First-principles data

We ran r2SCAN on Ca<sub>2</sub>ScMnBi<sub>4</sub> (P-4m2, tetragonal) (remark: another spin order may be lower) and found that its net moment is 3.89 μB per formula unit.